DFT results

zinc-blende CdTe, chlorine–vacancy defect pair (Cl_Te–V_Te)
functional: HSE06 hybrid DFT
remark: the host may rearrange around Cl_Te–v_Te(+1)
metastable transition level above valence band (+2/+1): 0.28 eV
metastable transition level below conduction band (+2/+1): 1.23 eV

m-HfO2, calcium–titanium defect pair (Ca_Hf–Ti_Hf)
functional: r2SCAN meta-GGA
metastable transition level above valence band (-1/-2): 0.38 eV

HfZrO4 in #7, silicon–vacancy defect pair (Si_Hf–V_Hf), ordered mixed crystal
functional: r2SCAN meta-GGA
metastable transition level above valence band (-2/-3): 1.23 eV

wurtzite GaN, phosphorus–beryllium defect pair (P_N–Be_i)
functional: r2SCAN meta-GGA
remark: the host may rearrange around P_N–Be_i(0)
metastable transition level above valence band (+1/0): 2.37 eV